* wurtzite AlN in P63mc, Ga on Al's site next to interstitial H: HSE06 pairing energy (E_F at the VBM, > 0 is attractive) 0.00 eV, pairing energy (E_F at midgap, > 0 is attractive) 0.00 eV, pairing energy (E_F at the CBM, > 0 is attractive) 0.04 eV, pairing energy (neutral pair from neutral constituents, > 0 is attractive) 0.01 eV
* HZO (HfZrO4) in Pc, Hf-site Al neighboring Hf-site Ti, an ordered alloy: HSE06 (remark: Al_Hf–Ti_Hf can rearrange into a lower defect) pairing energy (E_F at midgap, > 0 is attractive) 0.20 eV, pairing energy (E_F at the CBM, > 0 is attractive) -0.15 eV, pairing energy (neutral pair from neutral constituents, > 0 is attractive) 0.22 eV
* beta-Ga2O3 in C2/m, Be on Ga's site next to Ti on Ga's site: r²SCAN (remark: the host may rearrange around Be_Ga–Ti_Ga(+2)) pairing energy ((Be_Ga-Ti_Ga)²⁺ from Be_Ga⁺ + Ti_Ga⁺, > 0 is attractive) -0.13 eV
* 4H-silicon carbide, Si-site B neighboring Si-site vanadium: r²SCAN pairing energy ((B_Si-V_Si)⁰ from B_Si⁻ + V_Si⁺, > 0 is attractive) 0.57 eV, pairing energy ((B_Si-V_Si)⁻ from B_Si⁻ + V_Si⁰, > 0 is attractive) 0.11 eV, pairing energy ((B_Si-V_Si)²⁻ from B_Si⁻ + V_Si⁻, > 0 is attractive) -0.37 eV
* wurtzite gallium nitride in P6_3mc, vacancy on the Ga sublattice neighboring the H interstitial: HSE06 pairing energy ((v_Ga-H_i)⁺ from v_Ga⁰ + H_i⁺, > 0 is attractive) 2.62 eV, pairing energy ((v_Ga-H_i)⁰ from v_Ga⁻ + H_i⁺, > 0 is attractive) 3.37 eV, pairing energy ((v_Ga-H_i)⁻ from v_Ga²⁻ + H_i⁺, > 0 is attractive) 3.91 eV, pairing energy ((v_Ga-H_i)²⁻ from v_Ga³⁻ + H_i⁺, > 0 is attractive) 4.39 eV
* HfO2 in Pca21, vacancy of Hf next to a vacancy of O: PBE0 (remark: the host may rearrange around v_Hf–v_O(0); v_Hf can rearrange into a lower defect) pairing energy ((v_Hf-v_O)⁰ from v_Hf²⁻ + v_O²⁺, > 0 is attractive) 2.24 eV
* calcium fluoride (CaF2) in Fm-3m, Ca-site Na neighboring F-site O: PBE0 pairing energy ((Na_Ca-O_F)⁻ from Na_Ca⁻ + O_F⁰, > 0 is attractive) 0.11 eV, pairing energy ((Na_Ca-O_F)²⁻ from Na_Ca⁻ + O_F⁻, > 0 is attractive) -0.95 eV
* argutite (germania), Ge-site As neighboring Ge-site Ga: HSE06 pairing energy ((As_Ge-Ga_Ge)⁰ from As_Ge⁺ + Ga_Ge⁻, > 0 is attractive) 0.48 eV
* cubic gallium phosphide, P-site O neighboring Ga-site Si: r²SCAN pairing energy ((O_P-Si_Ga)²⁺ from O_P⁺ + Si_Ga⁺, > 0 is attractive) -0.03 eV, pairing energy ((O_P-Si_Ga)⁰ from O_P⁻ + Si_Ga⁺, > 0 is attractive) 0.98 eV
* IGZO (InGaZnO4) in P2/m, O-site F neighboring O-site N, an ordered alloy: HSE06 (remark: F_O–N_O(+4) may not be converged; N_O(+5) may not be converged) pairing energy (E_F at the VBM, > 0 is attractive) -3.16 eV
* h-BN in P63/mmc, B on N's site next to C on N's site: HSE06 pairing energy (E_F at midgap, > 0 is attractive) 0.33 eV, pairing energy (neutral pair from neutral constituents, > 0 is attractive) 0.68 eV
* alpha-quartz SiO2 in P3221, vacancy of Si next to interstitial Li: PBE0 (remark: the atom fills the vacancy; v_Si–Li_i(-3) may not be converged; v_Si(-4) may not be converged) pairing energy ((v_Si-Li_i)³⁻ from v_Si⁴⁻ + Li_i⁺, > 0 is attractive) 5.80 eV